{"compound": "tetragonal Mo2Ag2NiAl3", "space_group": "P4mm", "method": "r²SCAN", "unit cell volume [Å³]": 120.2, "number of formula units Z": 1}
{"compound": "orthorhombic Cu2GeSe3", "method": "GGA-PBEsol", "unit-cell volume [Å³]": 255.6, "number of formula units Z": 2}
{"compound": "hexagonal HfZrTiN3", "space_group": "P63mc", "method": "PET-OMat-S (machine-learned potential)", "cell volume V [Å³]": 134.2, "number of formula units Z": 2}
{"compound": "orthorhombic C5H3At2N", "space_group": "Fmm2", "method": "PET-MAD-S 1.6+D3(BJ) (machine-learned potential)", "volume of the conventional unit cell (Z = 4) [Å³]": 728.8}
{"compound": "Zr3TiSb4", "space_group": "P3m1", "method": "r²SCAN", "volume of the conventional unit cell (8 atoms) [Å³]": 193.2}
{"compound": "orthorhombic CaMn2N3", "space_group": "Cmcm", "method": "PET-OMat-S (machine-learned potential)", "cell volume V (Z = 4) [Å³]": 310.6, "volume per atom [Å³]": 12.94}
{"compound": "orthorhombic In2GaAlSb4", "space_group": "Pmm2", "method": "MACE-MPA-0 (machine-learned potential)", "conventional cell volume (8 atoms) [Å³]": 262.7}
{"compound": "tetragonal HgZnSn2P4", "space_group": "I-42m", "method": "r2SCAN+rVV10", "unit cell volume (16 atoms) [Å³]": 378.1}
{"compound": "trigonal LaSn2", "space_group": "P-3m1", "method": "GGA-PBEsol", "unit cell volume [Å³]": 87.09, "number of formula units Z": 1}
{"compound": "orthorhombic BiSb3S4O4", "space_group": "Amm2", "method": "GGA-PBEsol", "unit-cell volume (24 atoms) [Å³]": 419.8, "volume per atom [Å³]": 17.49}
{"compound": "K2PdSe2", "space_group": "Immm", "method": "PET-OMAD-S (machine-learned potential)", "unit cell volume [Å³]": 263.5, "number of formula units Z": 2, "volume per atom [Å³]": 26.35}
{"compound": "monoclinic Zn6S5O", "space_group": "Pm", "method": "SevenNet-0 (machine-learned potential)", "volume of the unit cell [Å³]": 225.6, "number of formula units Z": 1}
{"compound": "triclinic ZrGe8Si3Se24", "space_group": "P1", "method": "r2SCAN+rVV10", "volume of the conventional unit cell [Å³]": 974.2, "number of atoms in the cell": 36, "volume per atom [Å³]": 27.06}
{"compound": "tetragonal CaNiPdAs2", "space_group": "I-4m2", "method": "r²SCAN", "unit cell volume [Å³]": 177.1, "number of atoms in the cell": 10}
{"compound": "cubic LuNbMo4", "space_group": "F-43m", "method": "PET-OMat-S (machine-learned potential)", "unit cell volume [Å³]": 435.6, "number of formula units Z": 4}
{"compound": "Si", "method": "GGA-PBE", "unit cell volume (8 atoms) [Å³]": 163.5, "volume per atom [Å³]": 20.43}